DFT results

* GeTeSe glass (atomic ratio Ge:Te:Se = 33:13:54): r2SCAN+rVV10 (remark: a learned potential made the glass) density 4.419 g/cm³, Young's modulus 17.622 GPa, mean coordination 2.647, mean bond length 2.432 Å, formation energy -0.154 eV/atom
* In2SeS [R3m, no. 160]: GAM (remark: doubtful) mean electronic relative permittivity 6.897, long-wavelength refractive index (mean over directions) 2.626
* RhMgSr [I4/mmm, no. 139]: r2SCAN width of hyperbolic range 0.00 eV, mean interband ε2 from 800 to 2500 nm 32
* Fe2CoNiB4 [Cm]: PET-OMat-S (machine-learned potential) energy relative to the Amm2 order -3.592 meV/atom